GdMo2NaO8 [I-4, tetragonal] by r2SCAN meta-GGA -> magnetisation 0.53 T
K3PuI6 [P21/c] by r2SCAN+U -> magnetisation 0.13 T
CuIrF6 [P-1] by r2SCAN meta-GGA -> magnetisation 0.24 T
CGaYb3 [Pm-3m, cubic] by r2SCAN meta-GGA -> magnetisation 0.24 T, spin polarisation at Fermi level -75 %
Zr2Cu2In [P42/mnm] by r2SCAN meta-GGA -> magnetisation 0.10 T, spin polarisation at Fermi level -10 %
MgNi14W [P4/mmm, tetragonal] by r2SCAN meta-GGA -> magnetisation 0.44 T, spin polarisation at Fermi level -78 %
Sr3Fe2RhO9 [P4/mmm] by r2SCAN+U -> magnetisation 0.66 T, spin polarisation at Fermi level -16 %
C7H13EuN2O12 [P-1, triclinic] by r2SCAN+rVV10 -> magnetisation 0.22 T
BCo3La [Imma, orthorhombic] by r2SCAN meta-GGA -> magnetisation 0.58 T, spin polarisation at Fermi level -18 %
Sc4MgO [C2/c] by r2SCAN meta-GGA -> magnetisation 0.18 T, spin polarisation at Fermi level -25 %
Cu3Ni12Zn [P4/mmm, tetragonal] by r2SCAN meta-GGA -> magnetisation 0.44 T, spin polarisation at Fermi level -56 %
CrIr5Rh2 [I4/mmm, tetragonal] by r2SCAN meta-GGA -> magnetisation 0.11 T, spin polarisation at Fermi level 8 %
Ir2RhV3 [P4/mmm, tetragonal] by r2SCAN meta-GGA -> magnetisation 0.26 T, spin polarisation at Fermi level -1 %
NiRh2Sc6 [Fmmm, orthorhombic] by r2SCAN meta-GGA -> magnetisation 0.23 T, spin polarisation at Fermi level 28 %
AgBa2Ga [R3m, rhombohedral] by r2SCAN+rVV10 -> magnetisation 0.013 T, spin polarisation at Fermi level 54 %
Pt6TaV [P4/mmm, tetragonal] by r2SCAN meta-GGA -> magnetisation 0.20 T, spin polarisation at Fermi level 70 %
Fe15Ti2Y2 [R-3m, rhombohedral] by r2SCAN meta-GGA -> magnetisation 1.45 T, spin polarisation at Fermi level -20 %
Ca8NiZn2 [C2/m] by r2SCAN meta-GGA -> magnetisation 0.009 T, spin polarisation at Fermi level -2 %
FeCoPt2 [Pmm2] by r2SCAN meta-GGA -> magnetisation 1.29 T, spin polarisation at Fermi level -43 %
CrK2Pu2Se6 [C2/m, monoclinic] by r2SCAN+rVV10 -> magnetisation 0.43 T, spin polarisation at Fermi level 100 %
C2FeMnSc [I-4m2, tetragonal] by r2SCAN meta-GGA -> magnetisation 0.61 T, spin polarisation at Fermi level 1 %
KLi3U2Se6 [C2/m] by r2SCAN+rVV10 -> magnetisation 0.15 T
C16H16CuO4 [P-1, triclinic] by r2SCAN+rVV10 -> magnetisation 0.034 T
Co3Si [Pmmn] by r2SCAN meta-GGA -> magnetisation 1.11 T, spin polarisation at Fermi level -67 %